DFT results

Q: What does DFT (r2SCAN) give for CeHfO4 in P2_1?
A: The hydrostatic piezoelectric charge coefficient is 11.0 pC/N, the lowest eigenvalue of the piezoelectric strain tensor d_3jk (field along polar axis 3) is -5.6 pC/N, the highest piezoelectric charge constant in shear is 16.3 pC/N and the highest piezoelectric coupling k² for thickness-shear vibration is 3.5 %.

Q: What does DFT (r2SCAN) give for ZrSnO4 in Pnc2?
A: The hydrostatic piezoelectric charge coefficient is 2.4 pC/N, the lowest eigenvalue of the piezoelectric strain tensor d_3jk (field along polar axis 3) is -2.3 pC/N, the highest piezoelectric charge constant in shear is 26.2 pC/N and the highest piezoelectric coupling k² for thickness-shear vibration is 13.5 %.

Q: What does DFT (r2SCAN) give for sodium peroxide (Na2O2) in P-62m?
A: The hydrostatic piezoelectric charge coefficient is 0.0 pC/N, the highest piezoelectric charge constant in shear is 4.8 pC/N and the highest piezoelectric coupling k² for thickness-shear vibration is 1.9 %.

Task: estimate the DFT (r2SCAN) result for K2Li(SCN)3 in Pna2_1.
Answer: hydrostatic piezoelectric charge coefficient 1.1 pC/N, lowest eigenvalue of the piezoelectric strain tensor d_3jk (field along polar axis 3) -1.5 pC/N, highest piezoelectric charge constant in shear 3.3 pC/N and highest piezoelectric coupling k² for thickness-shear vibration 0.2 %

Task: estimate the DFT (r2SCAN) result for NaAlSiO4 in I-4.
Answer: hydrostatic piezoelectric charge coefficient 0.0 pC/N, highest piezoelectric charge constant in shear 27.6 pC/N and highest piezoelectric coupling k² for thickness-shear vibration 17.6 %

Q: What does DFT (r2SCAN) give for lithium dihydrogen phosphate (LiH2PO4) in Cc?
A: The hydrostatic piezoelectric charge coefficient is 0.9 pC/N, the highest piezoelectric charge constant in shear is 12.8 pC/N and the highest piezoelectric coupling k² for thickness-shear vibration is 6.3 %.

Q: What does DFT (r2SCAN) give for BiCd2VO6 in Cmc2_1?
A: The hydrostatic piezoelectric charge coefficient is 2.4 pC/N, the lowest eigenvalue of the piezoelectric strain tensor d_3jk (field along polar axis 3) is -0.9 pC/N, the highest piezoelectric charge constant in shear is 10.0 pC/N and the highest piezoelectric coupling k² for thickness-shear vibration is 2.4 %.

Task: estimate the DFT (r2SCAN) result for Pb2VO2(SeO3)2Cl in P21.
Answer: hydrostatic piezoelectric charge coefficient 15.1 pC/N, lowest eigenvalue of the piezoelectric strain tensor d_3jk (field along polar axis 3) -12.6 pC/N, highest piezoelectric charge constant in shear 24.2 pC/N and highest piezoelectric coupling k² for thickness-shear vibration 3.2 %

Task: estimate the DFT (r2SCAN) result for SmSiBO5 in P3_1.
Answer: hydrostatic piezoelectric charge coefficient 0.9 pC/N, lowest eigenvalue of the piezoelectric strain tensor d_3jk (field along polar axis 3) -1.0 pC/N, highest piezoelectric charge constant in shear 2.8 pC/N and highest piezoelectric coupling k² for thickness-shear vibration 0.8 %

Q: What does r2SCAN+rVV10 give for mercury(II) hydroxide fluoride (Hg(OH)F) in Pmn2_1?
A: The hydrostatic piezoelectric charge coefficient is 2.9 pC/N, the lowest eigenvalue of the piezoelectric strain tensor d_3jk (field along polar axis 3) is -6.1 pC/N, the highest piezoelectric charge constant in shear is 14.2 pC/N and the highest piezoelectric coupling k² for thickness-shear vibration is 2.0 %.

Q: What does r2SCAN+rVV10 give for CaLaN2H in R3m?
A: The hydrostatic piezoelectric charge coefficient is 0.9 pC/N, the lowest eigenvalue of the piezoelectric strain tensor d_3jk (field along polar axis 3) is -1.7 pC/N, the highest piezoelectric charge constant in shear is 56.4 pC/N and the highest piezoelectric coupling k² for thickness-shear vibration is 23.6 %.

Q: What does DFT (r2SCAN) give for Na2BaSnS4 in I-42d?
A: The hydrostatic piezoelectric charge coefficient is 0.0 pC/N, the highest piezoelectric charge constant in shear is 5.8 pC/N and the highest piezoelectric coupling k² for thickness-shear vibration is 0.3 %.

Q: What does DFT (r2SCAN) give for SrAlSiH in P3m1?
A: The hydrostatic piezoelectric charge coefficient is 8.1 pC/N, the lowest eigenvalue of the piezoelectric strain tensor d_3jk (field along polar axis 3) is -0.4 pC/N, the highest piezoelectric charge constant in shear is 8.7 pC/N and the highest piezoelectric coupling k² for thickness-shear vibration is 2.3 %.

Task: estimate the DFT (r2SCAN) result for Li2MgCl4 in Pna2_1.
Answer: hydrostatic piezoelectric charge coefficient 2.5 pC/N, lowest eigenvalue of the piezoelectric strain tensor d_3jk (field along polar axis 3) -10.4 pC/N, highest piezoelectric charge constant in shear 28.3 pC/N and highest piezoelectric coupling k² for thickness-shear vibration 12.4 %